DFT results

Q: What does DFT-HSE06 give for Ho2MgTiO6 in P21/c (remark: 4f moments left out)?
A: The magnetic moment is 0.00 μB per formula unit.

Task: estimate the DFT-HSE06 result for WMoO₆ in Pnma, no. 62.
Answer: magnetic moment 0.00 μB per formula unit

Q: What does r2SCAN+rVV10 give for FeCoB₂ in Amm2, no. 38 (remark: doubtful)?
A: The magnetic moment is 0.49 μB per formula unit.

Task: estimate the DFT-r2SCAN result for YCd₂In in P4/mmm, no. 123.
Answer: magnetic moment 0.00 μB per formula unit

Task: estimate the DFT-HSE06 result for MnCoFe₂Pt₄Pd₂Ni₂ in Pm, no. 6 (remark: another spin order may be lower).
Answer: magnetic moment 16.88 μB per formula unit

Q: What does optB88-vdW give for LaCoNiAs₂ in F222, no. 22 (remark: another spin order may be lower)?
A: The magnetic moment is 0.59 μB per formula unit.

Task: estimate the DFT-r2SCAN result for brannerite-type CdV₂O₆.
Answer: magnetic moment 0.00 μB per formula unit

Task: estimate the DFT-r2SCAN result for Mn2TiO6 in P21.
Answer: magnetic moment 0.00 μB per formula unit